{"compound": "monoclinic Co3In2O8 (cobalt indium oxide)", "space_group": "#12", "system": "j: 1.1, double counting: fixed, bands: r2scan, kelvin: 600", "method": "r2SCAN+DMFT at 600 K with J = 1.1 eV and a fixed double counting, paramagnetic", "paramagnet's gap by DMFT [eV]": 0.0, "mass enhancement by DMFT": 1.43, "electronic heat capacity coefficient γ by DMFT, per formula unit [mJ/(mol K²)]": 43.3, "paramagnet's largest lasting local moment along one axis by DMFT [μB]": 0.36, "largest instantaneous local moment along one axis by DMFT [μB]": 1.254}
{"compound": "trigonal V11MnGa6N6 (vanadium manganese gallium nitride)", "space_group": "#157", "system": "double counting: following, bands: r2scan, kelvin: 600", "method": "r2SCAN+DMFT at 600 K, paramagnetic", "paramagnet's gap by DMFT [eV]": 0.0, "lasting local moment by DMFT [μB]": 3.20, "instantaneous local moment by DMFT [μB]": 3.53}
{"compound": "tetragonal Nb4MnC4 (niobium manganese carbide)", "space_group": "#87", "system": "double counting: fixed, bands: pbesol, kelvin: 600", "method": "PBEsol+DMFT at 600 K with a fixed double counting, paramagnetic", "paramagnet's gap by DMFT [eV]": 0.0, "paramagnet's largest lasting local moment along one axis by DMFT [μB]": 2.77, "largest instantaneous local moment along one axis by DMFT [μB]": 3.12}
{"compound": "trigonal RhGe4 (rhodium germanide)", "space_group": "#152", "method": "r2SCAN+DMFT at 600 K with a fixed double counting, paramagnetic", "paramagnet's gap by DMFT [eV]": 0.0, "mass enhancement by DMFT": 1.02, "electronic heat capacity coefficient γ by DMFT, per formula unit [mJ/(mol K²)]": 3.1, "largest instantaneous local moment along one axis by DMFT [μB]": 1.20, "paramagnet's largest lasting local moment along one axis by DMFT [μB]": 0.02, "experiment": "band gap 0 eV (hexagonal, a metal, no gap)"}
{"compound": "rhombohedral Ti4Nb2Mn6Ge (titanium niobium manganese germanide)", "space_group": "#166", "system": "double counting: fixed, bands: r2scan, kelvin: 600", "method": "r2SCAN+DMFT at 600 K with a fixed double counting, paramagnetic", "paramagnet's gap by DMFT [eV]": 0.0, "paramagnet's largest lasting local moment along one axis by DMFT [μB]": 0.62, "largest instantaneous local moment along one axis by DMFT [μB]": 2.14}
{"compound": "monoclinic Sc2V2C3 (scandium vanadium carbide)", "space_group": "#12", "method": "r2SCAN+DMFT at 600 K with a fixed double counting, paramagnetic", "paramagnet's gap by DMFT [eV]": 0.0, "mass enhancement by DMFT": 1.10, "instantaneous local moment by DMFT [μB]": 1.706, "lasting local moment by DMFT [μB]": 0.10}
{"compound": "FeAl6Si2", "space_group": "P-62m", "method": "r2SCAN+DMFT at 600 K with a fixed double counting, paramagnetic", "paramagnet's gap by DMFT [eV]": 0.0, "mass enhancement by DMFT": 1.19, "electronic heat capacity coefficient γ by DMFT, per formula unit [mJ/(mol K²)]": 7.5, "largest instantaneous local moment along one axis by DMFT [μB]": 1.59, "paramagnet's largest lasting local moment along one axis by DMFT [μB]": 0.26}